Computed values

r2SCAN+U predicts that Cs2Co(SO4)2·6H2O (space group P21/c) has a computed band gap of 4.03 eV.

hybrid DFT (HSE06) gives Tl2MnVF6 (space group Fm-3m) a computed band gap of 2.22 eV.

hybrid DFT (HSE06) gives NaGeNbO5 (space group P21/c) a computed band gap of 4.88 eV.

DD-RSH-CAM predicts that RhAlBr6 (space group C2) (on the lattice of RhAlCl6) has a computed band gap of 3.59 eV.

hybrid DFT (HSE06) predicts that Al6GaSb3As4 (space group R3m) has a computed band gap of 0.68 eV.

hybrid DFT (HSE06) gives KTaCl2F4 (space group P42/mcm) a computed band gap of 5.75 eV.

hybrid DFT (HSE06) gives CdCsLiS2 (space group I-4m2) a computed band gap of 3.20 eV.

r2SCAN+rVV10 predicts that AsBeLi (space group P4/nmm) has a computed band gap of 1.39 eV.

DFT (r2SCAN) predicts that ThCoSi (space group I41md) has a computed band gap of 0.00 eV.

DFT (r2SCAN) predicts that KH2PO3S (space group Cm) has a computed band gap of 5.28 eV.

optB88-vdW gives NTa8 (space group P42/mnm) a computed band gap of 0.00 eV.

DFT (r2SCAN) predicts that ordered Mg0.5Zn0.5Se0.5S0.5 (space group P1) (+2.4% biaxial strain parallel to (001)) has a computed band gap of 2.38 eV.

DFT (PBEsol) gives Ge2NbZr (space group P-6m2) (under an applied pressure of 5 GPa) a computed band gap of 0.00 eV.

hybrid DFT (HSE06) gives MnNa2S6Zr2 (space group C2/m) a computed band gap of 2.01 eV.

hybrid DFT (HSE06) predicts that AgP2Rb5 (space group P63/mmc) has a computed band gap of 0.87 eV.

r2SCAN+rVV10 predicts that Se2SrTe (space group Cmc21) has a computed band gap of 0.52 eV.